DFT results

Q: What does r²SCAN+rVV10 give for CsKPo2 (space group P-6m2)?
A: The basal-plane hole effective mass is 3.0 m_0 and the hole effective mass along c is 0.76 m_0.